Computed values

When Na2GeBr3Cl2I (space group Cm) is calculated with hybrid DFT (HSE06), the me* is 0.53 mₑ. When PbAuF5 (space group C2/c) is calculated with HSE06 with spin-orbit coupling where it matters, the me* is 1.27 mₑ. We ran r2SCAN+rVV10 on Rb2PBr5 (space group I4mm) and found that its me* is 0.61 mₑ. When LaYTa2O8 (space group C2) (+2% (001) biaxial strain, out-of-plane dimension fixed) is calculated with DFT (r2SCAN) (remark: doubtful), the me* is 1.53 mₑ. When CuIrTaO6 (space group P4_2nm) is calculated with DFT (r2SCAN), the me* is 2.40 mₑ. When Ca3Si8P14 (space group P2_1/c) is calculated with DFT (r2SCAN), the me* is 1.00 mₑ. We ran rev-vdW-DF2 on Li2BeSnSe4 (space group I-4) (at 1 gigapascals) and found that its me* is 0.30 mₑ. We ran TASK on PbHgS2 (space group P-3m1) and found that its me* is 0.26 mₑ. We ran r2SCAN+rVV10 on K2MgP2S6 (space group P2_1/c) and found that its me* is 1.10 mₑ. When Mn3Fe5O12 (space group P1) is calculated with r2SCAN+U, the me* is 19.00 mₑ. We ran DFT (r2SCAN) on Cd3Sn3S4Se2 (space group C2/m) and found that its me* is 0.21 mₑ. When NaFe(SO4)2 (space group C2/m) is calculated with r2SCAN+U, the me* is 49.00 mₑ. When Sr5N2Se2 (space group C2/m) (+1.5% biaxial strain in the (001) plane) is calculated with DFT (r2SCAN), the me* is 0.28 mₑ. When Al3GaTiO8 (space group Cm) is calculated with DFT (PBEsol) (remark: doubtful), the me* is 1.97 mₑ. When Ba4Hf3TiO12 (space group Amm2) is calculated with DFT (r2SCAN), the me* is 2.30 mₑ. We ran DFT (r2SCAN) on KGeSb (space group P3m1) and found that its me* is 0.09 mₑ.